DFT results

| crystal | space group | method | remark | result |
|---|---|---|---|---|
| wurtzite InP | P6_3mc | DFT-PBE | - | unit cell volume 105.1 Å³; number of atoms in the cell 4 |
| CsRb3S2 | P-4m2 | SevenNet-l3i5 (machine-learned potential) | - | unit cell volume 253.1 Å³; number of atoms in the cell 6 |
| C2As2F12N2Te4 | P2_1/c | r2SCAN+D3(BJ) | - | unit cell volume 811.5 Å³; number of atoms in the cell 44 |
| Hf2TaC2N | P-3m1 | DFT-PBEsol | - | unit cell volume 68.94 Å³; number of atoms in the cell 6; volume per atom 11.49 Å³ |
| BiAuO2 | C2/c | DFT (r2SCAN) | - | unit cell volume (Z = 4) 308.2 Å³ |
| CsCl-type YMg | - | DFT-PBEsol | - | unit cell volume (2 atoms) 53.03 Å³ |
| Hf4Pt4AlInSb2 | I-4 | OFR2 | - | unit cell volume 492.8 Å³; number of formula units Z 2 |
| Ir2CdGa | P4/mmm | MACE-MPA-0 (machine-learned potential) | doubtful: it relaxed to a cell whose proportions differ from the given one's by over 8% | unit cell volume 62.59 Å³; number of atoms in the cell 4 |